compound & space group & system & functional & zero phonon line (electron capture at charge 0) [eV] & relaxation energy (electron capture at charge 0) [eV] & mean phonon energy (electron capture at charge 0) [meV] & lower bound on the Huang Rhys factor (electron capture at charge 0) & classical barrier to nonradiative capture (electron capture at charge 0) [eV] & emission peak if radiative (electron capture at charge 0) [eV] \\
\hline
In2TeSe2 & I41md & N on Se's site & r2SCAN+rVV10 with HSE06 band edges & 1.34 & 0.57 & 23 & 25.1 & 0.26 & 0.77 \\